Simulation summary

Crystal  Symmetry  System  Functional  Remark  Result
V₄WIn₃  P4/mmm, tetragonal  -  PBEsol+DMFT  -  largest lasting moment of a d shell in the paramagnet 2.146 μB; largest instantaneous moment of a d shell 2.782 μB
CrHgO₂  R3̄m, rhombohedral  constrained to the CrZnO₂ lattice  PBEsol+DMFT  -  largest lasting moment of a d shell in the paramagnet 2.797 μB; largest instantaneous moment of a d shell 2.973 μB
CuPtCo₂O₄  P2/m, monoclinic  -  PBEsol+DMFT  -  largest lasting moment of a d shell in the paramagnet 0.237 μB; largest instantaneous moment of a d shell 1.119 μB; mass enhancement of the quasiparticles 1.190
V₂CGe  P6₃/mmc, hexagonal  -  PBEsol+DMFT  -  largest lasting moment of a d shell in the paramagnet 0.172 μB; largest instantaneous moment of a d shell 1.788 μB; mass enhancement of the quasiparticles 1.193
BiTiF₆  R3̄, rhombohedral  -  PBEsol+DMFT  -  largest lasting moment of a d shell in the paramagnet 0.981 μB; largest instantaneous moment of a d shell 1.207 μB
ScTiMn₄  F4̄3m, cubic  -3% biaxial (111) strain at constant perpendicular cell length  PBEsol+DMFT  -  largest lasting moment of a d shell in the paramagnet 0.539 μB; largest instantaneous moment of a d shell 2.047 μB; mass enhancement of the quasiparticles 1.489
TaVGe  Pnma, orthorhombic  -  PBEsol+DMFT  -  largest lasting moment of a d shell in the paramagnet 0.095 μB; largest instantaneous moment of a d shell 1.807 μB; mass enhancement of the quasiparticles 1.137
TaMn₂Ga  P4/mmm, tetragonal  -  PBEsol+DMFT  -  largest lasting moment of a d shell in the paramagnet 1.278 μB; largest instantaneous moment of a d shell 2.289 μB; mass enhancement of the quasiparticles 2.766
K₂H₂VOF₅  C2/c, monoclinic  -  PBEsol+DMFT  -  largest lasting moment of a d shell in the paramagnet 1.969 μB; largest instantaneous moment of a d shell 2.093 μB
Co₇Al  Fm3̄m, cubic  +1.6% isotropic strain within the (001) plane  PBEsol+DMFT  -  largest lasting moment of a d shell in the paramagnet 0.769 μB; largest instantaneous moment of a d shell 1.655 μB; mass enhancement of the quasiparticles 2.121
Hf₂ZrVN₄  Pmmm, orthorhombic  constrained to the Hf₂ZrTiN₄ lattice  PBEsol+DMFT  -  largest lasting moment of a d shell in the paramagnet 2.185 μB; largest instantaneous moment of a d shell 2.554 μB
PtCo₂Ir₂Al₅  Cm, monoclinic  -  PBEsol+DMFT  doubtful: the cells may differ in a second way, such as a distortion that only some of them made, so their differences needn't come from the stated change  largest lasting moment of a d shell in the paramagnet 0.251 μB; mass enhancement of the quasiparticles 1.341
ScMn2Al5  I4/mmm  +0.8% biaxial strain in the (001) plane  PBEsol+DMFT  -  largest lasting moment of a d shell in the paramagnet 2.674 μB; largest instantaneous moment of a d shell 3.048 μB